Simulation summary

tetragonal CsLaSn2O6 (P4/mmm), -1.5% uniaxial deformation along [001] / r2SCAN+rVV10 (remark: doubtful) / mh* (harmonic average over directions) 1.907 m_e
triclinic C32H22Br2O2 (P-1), under 2 GPa / HISS (remark: doubtful) / electron effective mass 2.65 m_e
Ba5Se4S (Immm), Fe on Ba's site, site 4i at 0 0 0.4 / hybrid DFT (HSE06) / (+4/+1) level relative to the valence band maximum 0.19 eV / (+4/+1) level's depth below the conduction band minimum 2.65 eV / (+1/0) level relative to the valence band maximum 0.53 eV / (+1/0) level's depth below the conduction band minimum 2.31 eV / (0/-1) level relative to the valence band maximum 2.75 eV / (0/-1) level's depth below the conduction band minimum 0.09 eV
Ba2LaBiO6 (C2/m) / hybrid DFT (HSE06) / total magnetic moment per atom 0.00 μB per atom
orthorhombic CaLaRhCu (Amm2) / DFT (r2SCAN) / ⟨q_Bader⟩(Ca) 1.31 e / ⟨q_Bader⟩(La) 1.24 e / ⟨q_Bader⟩(Rh) -1.57 e / ⟨q_Bader⟩(Cu) -0.98 e
rhombohedral Li2Mn3I8 (R-3m) / hybrid DFT (HSE06) / size of the largest magnetic moment inside any manganese atomic sphere 4.63 μ_B
MnTi(SO4)3 (R3c) / r2SCAN+U / avg. on-site spring constant k of Mn 142 N/m / avg. on-site spring constant k of Ti 370 N/m / avg. on-site spring constant k of S 1220 N/m / avg. on-site spring constant k of O 372 N/m
trigonal Mo2TiS2Se4 (P-3m1) / r2SCAN+rVV10 / cell volume per atom 20.0 Å^3/atom
rhombohedral RbScPo2 (R-3m) / r2SCAN+rVV10 / me* (∥ ab) 0.58 m_e / electron m* (∥ c) 1.3 m_e
CeVO4 (I41/amd) / BLYP / total magnetic moment per atom 0.17 μB per atom
trigonal LuScCCl2 (P3m1) / r2SCAN+rVV10 / shortest Sc–C distance 2.37 Å / shortest Lu–C distance 2.40 Å / shortest Sc–Cl distance 2.60 Å / shortest Lu–Cl distance 2.67 Å
tetragonal Na2ZnP2O7 (P42/mnm) / DFT (r2SCAN) / theoretical density 3.11 g cm⁻³
tetragonal Y4N3 (I4/mmm) / DFT (r2SCAN) / ⟨q_Bader⟩(Y) 1.66 e / ⟨q_Bader⟩(N) -2.03 e
orthorhombic Mg5RhPt6 (Immm) / DFT (r2SCAN) / shear modulus of elasticity 69.5 GPa / Young's modulus 182 GPa / Poisson ratio (ν) 0.31 / theoretical density 12.6 g cm⁻³ / bulk modulus of elasticity 156 GPa / A^U 0.78
monoclinic CoNSe (C2/m) / r2SCAN+rVV10 / theoretical density 4.28 g cm⁻³
GeSi2C3 (P3m1) / optB88-vdW / E_f -0.04 eV atom⁻¹